At the r2SCAN level, CaPbMgO4 in Imma, no. 74 shows a convex hull distance ΔE_hull of 65 meV atom⁻¹, a cohesive energy of 4.75 eV per atom, a density of 5.73 g/cm3 and a heat of formation with spin-orbit effects included of -2.152 eV per atom.
At the r2SCAN level, La2Zn2In in Cmmm, no. 65 shows a heat of formation of -0.5 eV per atom.
According to r2SCAN+rVV10 with HSE06 band edges, the NaF (100) [Fm-3m]/Ga2O3 (01-12) [R-3c] interface has a band offset VBM(NaF) − VBM(Ga2O3) of -2.38 eV and a band offset CBM(NaF) − CBM(Ga2O3) of 1.82 eV.
At the r2SCAN+U level, CuHPO4 in R-3 shows a H quadrupolar coupling magnitude of 0.224 MHz, a max. NQR freq. (H) of 0.175 MHz, an electric field gradient V_zz at P of -1.78 ×10²¹ V/m² and a quadrupole asymmetry parameter for phosphorus of 0.65.
According to r2SCAN, TbCoSi2 in Cmcm, no. 63 has a C11 of 203 GPa, a C12 of 90.9 GPa, a C13 of 69.3 GPa, a C22 of 233 GPa, a C23 of 112 GPa and a C33 of 237 GPa.
According to HSE06, C12H15NO5S in P2_1, no. 4 has a theoretical VBM–CBM gap of 5.4 eV.
At the r2SCAN level, Sc4SiCBi in Cmcm, no. 63 shows a Bi quadrupolar coupling magnitude of 149 MHz and a max. NQR freq. (Bi) of 24.7 MHz.
According to r2SCAN+U, FeAuF6 in R-3 has a compression modulus of 25 GPa.
At the r2SCAN level, magnesium tetraboride in Pnma, no. 62 shows a mean net atomic charge of Mg from Bader analysis of 1.68 e and a mean net atomic charge of B from Bader analysis of -0.42 e.
At the r2SCAN+rVV10 level, C7H9N3O in P2_1/c, no. 14 shows an energy offset between the first and second valence bands of 0.00 eV.
At the r2SCAN level, Sc6CAs2 in P2_1/c, no. 14 shows a magnetic moment per atom of 0.2 μ_B/atom.
According to PBEsol, lead zirconate in Amm2, no. 38 (-0.75% strain applied along the [001] axis) has a hole eff. mass (directional harmonic avg.) of 0.570 m0, an elastic strain energy of 0.351 meV atom⁻¹ and a stress along the uniaxial loading direction (positive for tension) of -1.042 GPa.